Computed values

r²SCAN+rVV10 with HSE06 band edges predicts that Pnma Ca2SiO4(100) on F-43m GaAs(110) has a valence offset (film less substrate) of -2.04 eV and a conduction offset (film less substrate) of 2.59 eV.
PBEsol predicts that Ru₃Rh₃Co(11-20) surface (space group No. 160) (4.0 Å thick film) has a work function of 4.47 eV.
r²SCAN predicts that a neutral Ag interstitial (Agᵢ) in SrAg₄Ge₂ (space group No. 10) (supercell size: 28 atoms) has a density of states within about 0.4 eV of the Fermi level of 0.302 states/eV per atom.
HSE06 predicts that aluminum niobate (AlNbO₄) (space group No. 109) ([001]–[100] shear strain: +0.75%) has a lowest optical phonon at the zone centre (negative if imaginary) of 81.55 cm⁻¹.
r²SCAN predicts that TiTaPt2 (space group Cmmm) has a field gradient Vzz (Ti) of -2.01 ×10²¹ V/m², a field gradient's asymmetry (Ti) of 0.17, a quadrupole coupling size (Ti) of 12.0 MHz, a highest NQR line (Ti) of 2.56 MHz and a field gradient Vzz (Ta) of -7.80 ×10²¹ V/m².
r²SCAN gives CuGePSe (space group R3m) a bulk modulus of 78 GPa.
r²SCAN+SOC predicts that Hf₂GaC (space group No. 160) has a formation energy of -0.84 eV/atom.
r²SCAN predicts that Mg₃B₄O (space group No. 156) has a spread of the superconducting gap over the Fermi surface in r2SCAN of 178 %, a coherence length without defects in r2SCAN of 20 nm, a London penetration depth without defects in r2SCAN of 58 nm, a product of λ and the phonons' mean square energy in r2SCAN of 3172 meV² and a logarithmic mean energy of the phonons that couple in r2SCAN of 56.8 meV.
r²SCAN gives Mg₄NiRh (space group No. 97) an elastic constant (C11) of 100 GPa, an elastic constant (C12) of 67.5 GPa, an elastic constant (C13) of 39.6 GPa, an elastic constant (C33) of 124 GPa, an elastic constant (C44) of 31.0 GPa and an elastic constant (C66) of 48.7 GPa.
r²SCAN predicts that Ru₂HfIn (space group No. 123) has an interband ε2 (3 eV) of 17 and an interband ε2 (5 eV) of 11.
r²SCAN+D3(BJ) predicts that H substituting for O (H(O)) (site 1 of 3) in moganite (silica) (substituted fraction x = 1/24) has a net spin moment of the cell of 1 μB and a largest spin moment on one atom of 0.139 μB.
r²SCAN predicts that magnesium acetylide (MgC₂) (space group No. 12) has a mean electron effective mass of 0.46 m_e.
HSE06 predicts that ordered Mg₀.₂Hg₀.₄Zn₀.₄Te (space group No. 21) has a volume of 32.4 Å³/atom.
r²SCAN predicts that Mn3NiAs4 (space group P2/m) (remark: metallic, and in good metals electrons carry most of the heat) has a Debye temperature of 323 K and a minimum lattice thermal conductivity of 0.79 W/(m K).
r²SCAN gives Fe₄AlGe(20-1) surface (space group No. 12) a surface energy of 1.83 J/m2.
PET-OMat-S (machine-learned potential) gives Hf substituting for Ta (Hf(Ta)) in ScTaRuFe (space group No. 216) (substituted fraction x = 1/8) a substitution energy of -0.44 eV.
HSE06+SOC gives negative charge carriers (e⁻) in HgC₁₂N₆H₈Br₂ (space group No. 2) a Seebeck coefficient at 900 K (doping 1e+18 per cm³) of -722 μV/K, a Seebeck coefficient at 900 K (doping 1e+19 per cm³) of -523 μV/K, a Seebeck coefficient at 900 K (doping 1e+20 per cm³) of -324 μV/K and a Seebeck coefficient at 900 K (doping 1e+21 per cm³) of -119 μV/K.
r²SCAN+U and HSE06 predicts that Mn₂(PO₄)Cl (space group No. 33) has an elastic constant (C11) of 135 GPa, an elastic constant (C12) of 62.5 GPa, an elastic constant (C13) of 52.7 GPa, an elastic constant (C22) of 108 GPa, an elastic constant (C23) of 55.4 GPa and an elastic constant (C33) of 119 GPa.
r²SCAN+rVV10 gives amorphous Hf-Ta-Ba-O (cation ratio Hf:Ta:Ba = 40:35:25) (remark: a learned potential made the glass; this method failed its lab check; its conductivities tend to be low) a Allen-Feldman thermal conductivity at 300 K of 0.586 W/(m K) and a thermal diffusivity at 300 K of 0.273 mm²/s.
r²SCAN gives RbY(SO₄)₂ (space group No. 13) an energy above hull of 0.0 meV/atom, a cohesive energy of 5.07 eV/atom and a density of 3.51 g/cm³.
HISS gives IrPt2Cu (space group Pmmm) a calculated band gap of 0.00 eV.
r²SCAN predicts that Sm on CdSe(000-1) has an interface energy of -2.67 J/m².
PET-OMat-S (machine-learned potential) gives TaNi₅ (space group No. 189) a lowest optical phonon at the zone centre (negative if imaginary) of 134.9 cm⁻¹.
LDA predicts that C₂N₂S₂Se (space group No. 62) (under an applied pressure of 1.5 GPa) has a hole mass (harmonic mean over directions) of 1.918 m_e.
r²SCAN gives CaMg₄Sn₅ (space group No. 123) an electrons per atom (filled shells, Sn 5s) of 1.8, a band centre from the Fermi level (filled shells, Sn 5s) of -7.18 eV, an electrons per atom (filled shells, Sn 5p) of 3.4 and a band centre from the Fermi level (filled shells, Sn 5p) of -2.76 eV.
r²SCAN+rVV10 predicts that a cubic NaF(100)/cubic Rb₂PbCl₆(100) stack has a work of separation of 0.154 J/m², a shortest distance across of 2.85 Å and an interface dipole of -0.186 eV.
r²SCAN predicts that antifluorite beryllium carbide has a rms displacement along one axis at 298 K (Be) of 0.066 Å and a rms displacement along one axis at 298 K (C) of 0.053 Å.
r²SCAN+U predicts that BaCo(CO3)2 (space group P-1) (remark: has imaginary modes) has a most imaginary phonon frequency of -46 cm-1, a highest phonon frequency of 1550 cm-1 and a highest longitudinal phonon frequency at gamma of 1550 cm-1.
GW (G₀W₀@r²SCAN) predicts that Rb₃Er(PO₄)₂ (space group No. 164) (remark: 4f levels left out) has a calculated band gap of 8.03 eV.
r²SCAN+rVV10 gives ordered AlSb₀.₅As₀.₅ (space group No. 115) a highest mode slope of 5.3 cm-1/GPa, a highest mode Gruneisen parameter of 0.95, a least Gruneisen parameter of modes from 50 cm-1 of -1.6 and a bulk modulus of 66 GPa.
r²SCAN predicts that RhInGa₃ (space group No. 1) has a mean Bader charge (Rh) of -0.95 e, a mean Bader charge (In) of 0.32 e and a mean Bader charge (Ga) of 0.21 e.
BLYP gives FeGa₂ (space group No. 47) a volume of 16.5 Å³/atom.